| crystal | space group | case | method | calculated bandgap energy [eV] |
|---|---|---|---|---|
| FeRh2 | No. 8 | - | HSE06 | 0.0 |
| Zn0.491Cd0.509S | F-43m | random alloy | HSE06 | 2.6 |